DFT (r2SCAN) run on MgTaPt2 [Pmm2] finished: Im ε_inter at ħω = 0.5 eV = 40, Im ε_inter at ħω = 0.75 eV = 43, Im ε_inter at ħω = 1 eV = 37, Im ε_inter at ħω = 1.25 eV = 23, Im ε_inter at ħω = 1.5 eV = 20, Im ε_inter at ħω = 2 eV = 18
r²SCAN+rVV10 run on GdSBr [P21/c] finished: density of states effective mass for electrons = 5.5 m_e, Nc at 300 K = 3.2e+20 per cm³, energy separation to the next conduction band of the same spin = 0.04 eV, effective hole mass = 1.0 m_e, valence band DOS mass = 6.2 m_e, effective density of states for holes at T = 300 K = 3.9e+20 per cm³
DFT (r2SCAN) run on Pb2ZrTiO6 [P4mm] (remark: signs depend on the cell's orientation) finished: ionic contribution to the Pockels coefficient r51 = 26.5 pm/V, ionic contribution to the Pockels coefficient r13 = 5.76 pm/V, ionic contribution to the Pockels coefficient r33 = 3.97 pm/V
DFT (r2SCAN) run on KSrP [P4/nmm] finished: effective mass of electrons = 0.30 m_e